| Formula | Space group | Method | Remark | E_f [eV atom⁻¹] |
|---|---|---|---|---|
| NaAgTe | Cmme, no. 67 | r2SCAN meta-GGA | doubtful: it includes the strain energy of another functional's geometry | -0.53 |
| Na26InNb7O32 | P1, no. 1 | r2SCAN meta-GGA | - | -2.27 |
| Mg6SeS5 | C2/m | r2SCAN meta-GGA | - | -1.63 |
| Ca7Mg | I4/mmm, no. 139 | r2SCAN meta-GGA | - | 0.00 |
| LiTlTiF6 | P312, no. 149 | SevenNet-0 (machine-learned potential) | - | -2.99 |
| Hf3Nb3Ir2 | Pmm2, no. 25 | DFT (PBEsol) | - | -0.45 |
| YCu3O2(SeO3)2Cl | Pmmn, no. 59 | r²SCAN+U | - | -1.46 |
| ZrPtAl | P-62m, no. 189 | HSE06 hybrid DFT | - | -1.22 |
| Rb3Na2ReO6 | C2/m, no. 12 | r2SCAN meta-GGA | - | -1.79 |
| ZrAsTe | Immm, no. 71 | r²SCAN+D4 | - | -1.03 |
| Hf2Co3NiSi4 | C222, no. 21 | HSE06 hybrid DFT | - | -0.64 |
| Nb8BC3 | C2/m, no. 12 | DFT (PBEsol) | - | -0.50 |
| Yb2O2Se | P-3m1 | r2SCAN meta-GGA | - | -2.99 |
| BaSrIn2Al2Te8 | P422, no. 89 | PET-MAD-S 1.6 (machine-learned potential) | - | -1.02 |
| Cs5NaBr6 | C2/m, no. 12 | r²SCAN+rVV10 | - | -1.95 |
| InGa2N3 | Cmc2_1, no. 36 | r2SCAN meta-GGA | - | -0.44 |
| Ba16Pt3Au5 | Cm | r2SCAN meta-GGA | - | -0.63 |
| W2ReS5Te | Cm, no. 8 | DFT-LDA | - | -0.74 |
| KPd2O3 | R-3m, no. 166 | r2SCAN meta-GGA | - | -0.92 |
| La3IrSn3Ge2 | P-62m | mBEEF | doubtful: it includes the strain energy of another functional's geometry | -0.77 |
| AgSiP | R3m, no. 160 | DFT (PBEsol) | - | -0.03 |
| Ba3La4O9 | R3, no. 146 | r2SCAN meta-GGA | - | -3.29 |
| Mo4Al3 | Fmmm, no. 69 | vdW-DF2 | doubtful: it includes the strain energy of another functional's geometry | -0.06 |
| YTiIr | P4/nmm | r2SCAN meta-GGA | - | -0.78 |
| Rb3Eu(BO3)2 | Pnnm, no. 58 | r2SCAN meta-GGA | - | -2.50 |
| Ni5GeSe2 | I4/mmm, no. 139 | r²SCAN+rVV10 | - | -0.33 |
| Li6Au | Cmcm, no. 63 | r2SCAN meta-GGA | - | -0.22 |
| Hf3RuRh2 | P4/mmm | HSE06 hybrid DFT | doubtful: it includes the strain energy of another functional's geometry | -1.03 |
| BaSn2S5 | Pccn, no. 56 | r²SCAN+rVV10, corrected for spin-orbit coupling | - | -1.04 |
| Ni3Au2AgBi2 | Amm2, no. 38 | HSE06 hybrid DFT | doubtful: it includes the strain energy of another functional's geometry | 0.19 |
| Ra2SrPoO6 | R-3, no. 148 | r2SCAN meta-GGA | - | -2.28 |
| C4H7N9 | P2_1/c, no. 14 | r²SCAN+rVV10 | - | 0.08 |